First-principles data

crystal & symmetry & functional & result \\
\hline
YPdP & Pnma & r²SCAN & mean Bader basin volume (Y) 14.3 Å³; mean Bader basin volume (Pd) 19.0 Å³; mean Bader basin volume (P) 20.6 Å³ \\
Nb2CrMn5B2 & P4/mbm & r²SCAN & mean Bader basin volume (Nb) 13.5 Å³; mean Bader basin volume (Cr) 12.3 Å³; mean Bader basin volume (Mn) 11.7 Å³; mean Bader basin volume (B) 9.8 Å³ \\
GeSeCl$_2$ & Pnna & r2SCAN+rVV10 & mean Bader basin volume (Ge) 13.2 Å³; mean Bader basin volume (Se) 33.3 Å³; mean Bader basin volume (Cl) 33.4 Å³ \\
TiCo$_2$Ga$_5$ & I4/mmm & r²SCAN & mean Bader basin volume (Ti) 11.2 Å³; mean Bader basin volume (Co) 12.0 Å³; mean Bader basin volume (Ga) 14.7 Å³ \\
SrRhZn & P4/nmm & r²SCAN & mean Bader basin volume (Sr) 22.9 Å³; mean Bader basin volume (Rh) 23.4 Å³; mean Bader basin volume (Zn) 24.6 Å³ \\
Ca$_2$MgAl$_3$ & R-3m & r²SCAN & mean Bader basin volume (Ca) 15.4 Å³; mean Bader basin volume (Mg) 8.9 Å³; mean Bader basin volume (Al) 32.0 Å³ \\
CrAsSe$_3$ & Pnma & r2SCAN+rVV10 & mean Bader basin volume (Cr) 10.6 Å³; mean Bader basin volume (As) 20.7 Å³; mean Bader basin volume (Se) 27.1 Å³ \\
Ca$_2$Cu$_3$P$_4$ & Ibam & r²SCAN & mean Bader basin volume (Ca) 12.8 Å³; mean Bader basin volume (Cu) 13.2 Å³; mean Bader basin volume (P) 21.3 Å³ \\
Tm$_5$Ir$_3$ & P4/ncc & r²SCAN & mean Bader basin volume (Tm) 16.4 Å³; mean Bader basin volume (Ir) 31.9 Å³ \\
CsRb$_4$CuP$_2$ & P6$_3$/mmc & r2SCAN+rVV10 & mean Bader basin volume (Cs) 37.0 Å³; mean Bader basin volume (Rb) 31.8 Å³; mean Bader basin volume (Cu) 23.1 Å³; mean Bader basin volume (P) 46.1 Å³ \\
Co$_2$Ni$_3$ & R-3m & r²SCAN & mean Bader basin volume (Co) 10.5 Å³; mean Bader basin volume (Ni) 10.7 Å³ \\
Mg$_8$AgIn$_2$ & P4/mmm & r²SCAN & mean Bader basin volume (Mg) 11.5 Å³; mean Bader basin volume (Ag) 47.1 Å³; mean Bader basin volume (In) 53.4 Å³ \\
Sr2PaSe4 & Pbam & r2SCAN+rVV10 & mean Bader basin volume (Sr) 19.9 Å³; mean Bader basin volume (Pa) 21.6 Å³; mean Bader basin volume (Se) 37.6 Å³ \\
KPuGeSe4 & P21, no. 4 & r2SCAN+rVV10 & mean Bader basin volume (K) 22.1 Å³; mean Bader basin volume (Pu) 21.7 Å³; mean Bader basin volume (Ge) 14.6 Å³; mean Bader basin volume (Se) 35.6 Å³ \\
CoNi$_{15}$Al$_4$ & P4/mmm & r²SCAN & mean Bader basin volume (Co) 10.3 Å³; mean Bader basin volume (Ni) 12.5 Å³; mean Bader basin volume (Al) 5.0 Å³ \\
Ta$_3$W(PO$_4$)$_6$ & R3 & r2SCAN+U & mean Bader basin volume (Ta) 8.9 Å³; mean Bader basin volume (W) 13.4 Å³; mean Bader basin volume (P) 2.8 Å³; mean Bader basin volume (O) 16.4 Å³ \\